According to r2SCAN+rVV10, C16H11N3 in P-1 has a m_h* (26° from a*) of 7.6 m₀, a hole mass 13° off [10−1] of 12 m₀ and a hole mass 14° off the (010) normal of 24 m₀.

At the r2SCAN+U+rVV10 level, Br6InK2Ti in P-1 shows a hole mass 18° off [101] of 1.0 m₀, a hole mass 11° off [1−1−1] of 1.7 m₀ and a hole mass 24° off [11−1] of 2.4 m₀.

According to r2SCAN meta-GGA, F5PuRb in C2/c has a hole eff. mass (c direction) of 26 m₀.

According to r2SCAN meta-GGA, AgK2O2Rb in Pnnm has an effective mass of holes in the a direction of 9.9 m₀, a m*_h,b of 12 m₀ and a hole eff. mass (c direction) of 12 m₀.

According to r2SCAN+rVV10, C8H14F3PS in P-1 has an effective hole mass along a direction 4° from the a axis of 3.8 m₀ and a hole effective mass at 4° from the b axis of 14 m₀.

According to r2SCAN+rVV10, PS4Tl3 in Pnma has a m*_h,b of 0.49 m₀, an effective mass of holes in the a direction of 1.6 m₀ and a hole eff. mass (c direction) of 7.9 m₀.

According to r2SCAN meta-GGA, Ce4CmO10 in I4/mmm has an effective mass of holes in the a–b plane of 1.2 m₀.

At the r2SCAN+rVV10 level, In2S2SeSi in C2/m shows a m*_h,b of 0.24 m₀, a hole effective mass at 8° from the c axis of 0.92 m₀ and a m_h* (8° from a*) of 4.1 m₀.

At the r2SCAN meta-GGA level, AuBaO6Se2 in C2/c shows a m*_h,b of 4.6 m₀ and a m_h* (27° from a*) of 29 m₀.

According to r2SCAN+rVV10, AlCaRbS3 in Cmcm has an effective mass of holes in the a direction of 0.45 m₀, a m*_h,b of 9.8 m₀ and a hole eff. mass (c direction) of 15 m₀.

According to r2SCAN meta-GGA, BaCeGeO5 in C2/c has a hole effective mass at 2° from the c axis of 0.79 m₀, a m*_h,b of 20 m₀ and a m_h* (2° from a*) of 31 m₀.

According to r2SCAN+rVV10, Cs2RbI3 in P-3m1 has an effective mass of holes in the a–b plane of 2.7 m₀ and a hole eff. mass (c direction) of 3.2 m₀.

According to r2SCAN meta-GGA, Cl5K2NORu in Pnma has a m*_h,b of 5.2 m₀ and an effective mass of holes in the a direction of 32 m₀.

According to r2SCAN meta-GGA, TcOF2 in Pnna has a m*_h,b of 0.86 m₀, a hole eff. mass (c direction) of 11 m₀ and an effective mass of holes in the a direction of 26 m₀.

According to r2SCAN meta-GGA, GdO6Pb2Sb in C2/m has a m*_h,b of 1.1 m₀, an effective hole mass along a direction 6° from the a axis of 1.5 m₀ and a hole effective mass at 6° from the normal to the ab plane of 3.2 m₀.

According to r2SCAN+rVV10, C10H16Cl6 in C2/c has a m*_h,b of 1.2 m₀ and an effective mass of holes in the a direction of 2.1 m₀.